Simulation summary

When Hf3ZrGe4 (Cm) is calculated with LAK (remark: doubtful: it includes the strain energy of another functional's geometry), the formation energy is -0.6 eV/atom.

We ran r2SCAN on CeRuSn (C2/m) and found that its formation energy is -0.7 eV/atom.

When BaCu2O2 (I4_1/amd) is calculated with r2SCAN, the formation energy is -1.5 eV/atom.

We ran r2SCAN on Ca2Rh4InSn3 (P-4m2) and found that its formation energy is -0.6 eV/atom.

When La2NiCu3Ga4 (P-4m2) is calculated with r2SCAN, the formation energy is -0.5 eV/atom.

When calcium tin oxide (CaSnO3) (R3c) is calculated with SevenNet-0+D3(BJ) (machine-learned potential), the formation energy is -2.4 eV/atom.

When PtInPb (P4/nmm) is calculated with PET-OMat-S (machine-learned potential), the formation energy is -0.3 eV/atom.

We ran r2SCAN on Zn2GeSiP4 (I-4) and found that its formation energy is -0.3 eV/atom.

We ran r²SCAN+rVV10 on A15 Mo3Al and found that its formation energy is -0.3 eV/atom.

We ran r2SCAN on HfRh2Pt8 (C2/m) and found that its formation energy is -0.4 eV/atom.

When CoNi2Cu3Zn3Al3 (Cmm2) is calculated with AM05 (remark: doubtful: it includes the strain energy of another functional's geometry), the formation energy is -0.3 eV/atom.

We ran r2SCAN on YTiCo4 (F-43m) and found that its formation energy is -0.1 eV/atom.